triclinic C10H16O10Zn (P-1, No. 2), holes by HSE06 + spin-orbit coupling (remark: The holes are so heavy that they may hop rather than move in bands, which the calculation assumes) -> thermoelectric power (TEP) at 300 K with doping of 1e+18 per cubic centimetre 676 μV K⁻¹, thermoelectric power (TEP) at 300 K with doping of 1e+19 per cubic centimetre 477 μV K⁻¹, thermoelectric power (TEP) at 300 K with doping of 1e+20 per cubic centimetre 280 μV K⁻¹, thermoelectric power (TEP) at 300 K with doping of 1e+21 per cubic centimetre 91 μV K⁻¹
hexagonal SnNaP (P63mc, No. 186), holes by r²SCAN + spin-orbit coupling (remark: The undoped crystal's own electrons and holes change the coefficient by 10 μV/K or more up to 10¹⁹ per cm³ at 900 K, and the second set's often at heavier doping and lower temperature too. Those values hang on the gap, and on giving electrons and holes the same relaxation time. r2SCAN usually makes a gap too narrow. HSE06 gives these bands a gap of 1.04 eV) -> thermoelectric power (TEP) at 300 K with doping of 1e+18 per cubic centimetre 571 μV K⁻¹, thermoelectric power (TEP) at 300 K with doping of 1e+19 per cubic centimetre 373 μV K⁻¹, thermoelectric power (TEP) at 300 K with doping of 1e+20 per cubic centimetre 175 μV K⁻¹, thermoelectric power (TEP) at 300 K with doping of 1e+21 per cubic centimetre 32 μV K⁻¹
AgPdAuF6 (P42nm), holes by r²SCAN + spin-orbit coupling (remark: The undoped crystal's own electrons and holes change the coefficient by 10 μV/K or more up to 10¹⁸ per cm³ at 300 K, up to 10²⁰ at 600 K and up to 10²¹ at 900 K, and the second set's often at heavier doping and lower temperature too. Those values, of which some even have their sign reversed, hang on the gap, and on giving electrons and holes the same relaxation time. r2SCAN usually makes a gap too narrow. HSE06 gives these bands a gap of 1.04 eV; The holes are so heavy that they may hop rather than move in bands, which the calculation assumes) -> thermoelectric power (TEP) at 300 K with doping of 1e+18 per cubic centimetre 761 μV K⁻¹, thermoelectric power (TEP) at 300 K with doping of 1e+19 per cubic centimetre 579 μV K⁻¹, thermoelectric power (TEP) at 300 K with doping of 1e+20 per cubic centimetre 381 μV K⁻¹, thermoelectric power (TEP) at 300 K with doping of 1e+21 per cubic centimetre 181 μV K⁻¹
Sr5CaTe6 (C2/m), holes by r²SCAN + spin-orbit coupling -> thermoelectric power (TEP) at 300 K with doping of 1e+18 per cubic centimetre 462 μV K⁻¹, thermoelectric power (TEP) at 300 K with doping of 1e+19 per cubic centimetre 268 μV K⁻¹, thermoelectric power (TEP) at 300 K with doping of 1e+20 per cubic centimetre 103 μV K⁻¹, thermoelectric power (TEP) at 300 K with doping of 1e+21 per cubic centimetre 29 μV K⁻¹
Cu2MgGeSe4 (I-42m), holes by r²SCAN + spin-orbit coupling (remark: The undoped crystal's own electrons and holes change the coefficient by 10 μV/K or more up to 10¹⁸ per cm³ at 600 K and up to 10¹⁹ at 900 K, and the second set's often at heavier doping and lower temperature too. Those values, of which some even have their sign reversed, hang on the gap, and on giving electrons and holes the same relaxation time. r2SCAN usually makes a gap too narrow. HSE06 gives these bands a gap of 1.15 eV) -> thermoelectric power (TEP) at 300 K with doping of 1e+18 per cubic centimetre 533 μV K⁻¹, thermoelectric power (TEP) at 300 K with doping of 1e+19 per cubic centimetre 340 μV K⁻¹, thermoelectric power (TEP) at 300 K with doping of 1e+20 per cubic centimetre 173 μV K⁻¹, thermoelectric power (TEP) at 300 K with doping of 1e+21 per cubic centimetre 71 μV K⁻¹
orthorhombic WZr3N6 (Cmc21, No. 36), conduction-band electrons by HSE06 + spin-orbit coupling -> thermoelectric power (TEP) at 300 K with doping of 1e+18 per cubic centimetre -558 μV K⁻¹, thermoelectric power (TEP) at 300 K with doping of 1e+19 per cubic centimetre -361 μV K⁻¹, thermoelectric power (TEP) at 300 K with doping of 1e+20 per cubic centimetre -177 μV K⁻¹, thermoelectric power (TEP) at 300 K with doping of 1e+21 per cubic centimetre -61 μV K⁻¹
trigonal SnTi2O6 (P-31m, No. 162), holes by r²SCAN + spin-orbit coupling -> thermoelectric power (TEP) at 300 K with doping of 1e+18 per cubic centimetre 652 μV K⁻¹, thermoelectric power (TEP) at 300 K with doping of 1e+19 per cubic centimetre 454 μV K⁻¹, thermoelectric power (TEP) at 300 K with doping of 1e+20 per cubic centimetre 257 μV K⁻¹, thermoelectric power (TEP) at 300 K with doping of 1e+21 per cubic centimetre 95 μV K⁻¹
Cu2HgSiTe2Se2 (C2), electrons by r²SCAN + spin-orbit coupling (remark: The undoped crystal's own electrons and holes change the coefficient by 10 μV/K or more up to 10¹⁸ per cm³ at 600 K and up to 10¹⁹ at 900 K, and the second set's often at heavier doping and lower temperature too. Those values hang on the gap, and on giving electrons and holes the same relaxation time. r2SCAN usually makes a gap too narrow. HSE06 gives these bands a gap of 0.76 eV) -> thermoelectric power (TEP) at 300 K with doping of 1e+18 per cubic centimetre -184 μV K⁻¹, thermoelectric power (TEP) at 300 K with doping of 1e+19 per cubic centimetre -119 μV K⁻¹, thermoelectric power (TEP) at 300 K with doping of 1e+20 per cubic centimetre -56 μV K⁻¹
monoclinic CrMgO4 (C2/m, No. 12), conduction-band electrons by HSE06 + spin-orbit coupling (remark: The electrons are so heavy that they may hop rather than move in bands, which the calculation assumes) -> thermoelectric power (TEP) at 300 K with doping of 1e+18 per cubic centimetre -722 μV K⁻¹, thermoelectric power (TEP) at 300 K with doping of 1e+19 per cubic centimetre -524 μV K⁻¹, thermoelectric power (TEP) at 300 K with doping of 1e+20 per cubic centimetre -329 μV K⁻¹, thermoelectric power (TEP) at 300 K with doping of 1e+21 per cubic centimetre -148 μV K⁻¹
trigonal AlInTeO6 (P-31c, No. 163), holes by r²SCAN + spin-orbit coupling (remark: The holes are so heavy that they may hop rather than move in bands, which the calculation assumes) -> thermoelectric power (TEP) at 300 K with doping of 1e+18 per cubic centimetre 845 μV K⁻¹, thermoelectric power (TEP) at 300 K with doping of 1e+19 per cubic centimetre 646 μV K⁻¹, thermoelectric power (TEP) at 300 K with doping of 1e+20 per cubic centimetre 448 μV K⁻¹, thermoelectric power (TEP) at 300 K with doping of 1e+21 per cubic centimetre 252 μV K⁻¹
monoclinic NbOI2 (C2, No. 5), holes by r²SCAN + spin-orbit coupling (remark: The undoped crystal's own electrons and holes change the coefficient by 10 μV/K or more up to 10¹⁹ per cm³ at 900 K, and the second set's often at heavier doping and lower temperature too. Those values, of which some even have their sign reversed, hang on the gap, and on giving electrons and holes the same relaxation time. r2SCAN usually makes a gap too narrow. HSE06 gives these bands a gap of 1.61 eV) -> thermoelectric power (TEP) at 300 K with doping of 1e+18 per cubic centimetre 657 μV K⁻¹, thermoelectric power (TEP) at 300 K with doping of 1e+19 per cubic centimetre 459 μV K⁻¹, thermoelectric power (TEP) at 300 K with doping of 1e+20 per cubic centimetre 270 μV K⁻¹, thermoelectric power (TEP) at 300 K with doping of 1e+21 per cubic centimetre 107 μV K⁻¹
monoclinic GaCa2GeN (P21/m, No. 11), holes by r²SCAN + spin-orbit coupling (remark: The undoped crystal's own electrons and holes change the coefficient by 10 μV/K or more up to 10¹⁹ per cm³ at 300 K, up to 10¹⁹ at 600 K and up to 10²⁰ at 900 K, and the second set's often at heavier doping and lower temperature too. Those values hang on the gap, and on giving electrons and holes the same relaxation time. r2SCAN usually makes a gap too narrow. HSE06 gives these bands a gap of 0.42 eV) -> thermoelectric power (TEP) at 300 K with doping of 1e+18 per cubic centimetre 157 μV K⁻¹, thermoelectric power (TEP) at 300 K with doping of 1e+19 per cubic centimetre 190 μV K⁻¹, thermoelectric power (TEP) at 300 K with doping of 1e+20 per cubic centimetre 70 μV K⁻¹
zircon-type ZrSiO4, conduction-band electrons by HSE06 + spin-orbit coupling -> thermoelectric power (TEP) at 300 K with doping of 1e+18 per cubic centimetre -770 μV K⁻¹, thermoelectric power (TEP) at 300 K with doping of 1e+19 per cubic centimetre -572 μV K⁻¹, thermoelectric power (TEP) at 300 K with doping of 1e+20 per cubic centimetre -374 μV K⁻¹, thermoelectric power (TEP) at 300 K with doping of 1e+21 per cubic centimetre -179 μV K⁻¹
AsTeSe3 (P21/m), holes by HSE06 + spin-orbit coupling -> thermoelectric power (TEP) at 300 K with doping of 1e+18 per cubic centimetre 2 μV K⁻¹, thermoelectric power (TEP) at 300 K with doping of 1e+19 per cubic centimetre 2 μV K⁻¹, thermoelectric power (TEP) at 300 K with doping of 1e+20 per cubic centimetre 1 μV K⁻¹, thermoelectric power (TEP) at 300 K with doping of 1e+21 per cubic centimetre -2 μV K⁻¹
tetragonal Sr3SiO5 (P4/ncc, No. 130), holes by r²SCAN + spin-orbit coupling -> thermoelectric power (TEP) at 300 K with doping of 1e+18 per cubic centimetre 784 μV K⁻¹, thermoelectric power (TEP) at 300 K with doping of 1e+19 per cubic centimetre 586 μV K⁻¹, thermoelectric power (TEP) at 300 K with doping of 1e+20 per cubic centimetre 388 μV K⁻¹, thermoelectric power (TEP) at 300 K with doping of 1e+21 per cubic centimetre 195 μV K⁻¹
γ-TeO2 (P212121, No. 19), conduction-band electrons by HSE06 + spin-orbit coupling -> thermoelectric power (TEP) at 300 K with doping of 1e+18 per cubic centimetre -515 μV K⁻¹, thermoelectric power (TEP) at 300 K with doping of 1e+19 per cubic centimetre -320 μV K⁻¹, thermoelectric power (TEP) at 300 K with doping of 1e+20 per cubic centimetre -145 μV K⁻¹, thermoelectric power (TEP) at 300 K with doping of 1e+21 per cubic centimetre -48 μV K⁻¹